Calculated properties

Mg5SeTe4 in I-4m2, -2% biaxial strain in the (001) plane | TASK | calculated band gap: 4.2 eV